Computed values

| Compound | Space group | System | Method | Result |
|---|---|---|---|---|
| Rh4Fe | R-3m | under 8 GPa | PBEsol+DMFT | electronic specific heat coefficient Cel/T 39.280 mJ/(mol K²) |
| Tl2PbZrS4 | C2/c | - | r2SCAN+rVV10 | CV at 50 K 87.2 J/(mol K); CV at 100 K 140.0 J/(mol K); CV at 200 K 179.2 J/(mol K); CV at 298 K 189.6 J/(mol K); CV at 600 K 196.8 J/(mol K); CV at 1000 K 198.4 J/(mol K) |
| ZrNi2SiGe | I4mm | 1/1 superlattice | PBEsol+DMFT | electronic specific heat coefficient Cel/T 6.600 mJ/(mol K²) |
| Cs2Pt3S4 | Fmmm | - | r2SCAN+rVV10 | CV at 50 K 87.3 J/(mol K); CV at 100 K 138.6 J/(mol K); CV at 200 K 189.9 J/(mol K); CV at 298 K 207.0 J/(mol K); CV at 600 K 219.6 J/(mol K); CV at 1000 K 223.2 J/(mol K) |